First-principles data

At the phonons alone in PBEsol, with the spins held in order, at 300 K level, YFeCo (Imma) shows an electronic mean free path ℓ (300 K, phonon scattering only) of 8.3 nm and a resistivity due to electron-phonon scattering at 300 K of 26.88 μΩ cm.

According to phonons alone in PBEsol, with the spins held in order, at 300 K, LuMn3B2 (P6/mmm) has an electronic mean free path ℓ (300 K, phonon scattering only) of 5.7 nm and a resistivity due to electron-phonon scattering at 300 K of 31.04 μΩ cm.